We ran r²SCAN+rVV10 on Cs5Nb2S4Br9 in Immm and found that its theoretical VBM–CBM gap is 1.98 eV.
When BaCaCu<sub>2</sub>Ag<sub>2</sub> in P-3m1 is calculated with HSE06 hybrid DFT, the theoretical VBM–CBM gap is 0.00 eV.
We ran r²SCAN+rVV10 on trigonal NaTlPbCl₆ in P3̄1c, trigonal and found that its theoretical VBM–CBM gap is 2.40 eV.
When Al<sub>3</sub>AsSb<sub>2</sub> in P-4m2 is calculated with optB88-vdW, the theoretical VBM–CBM gap is 0.82 eV.
We ran HSE06+D3 on ScGa15S16 in P3m1 and found that its theoretical VBM–CBM gap is 1.97 eV.
When rock-salt InN in Fm-3m is calculated with HSE12+SOC, the theoretical VBM–CBM gap is 1.48 eV. Measurements on InN (wurtzite, P63mc) find a band gap of 0.7 eV (298 K, approximate).
When La<sub>2</sub>TaNbO<sub>8</sub> in C2 is calculated with HSE06 hybrid DFT, the theoretical VBM–CBM gap is 5.42 eV.
We ran r2SCAN meta-GGA on TiIrO<sub>4</sub> in Pc (remark: without spin-orbit coupling) and found that its theoretical VBM–CBM gap is 0.12 eV.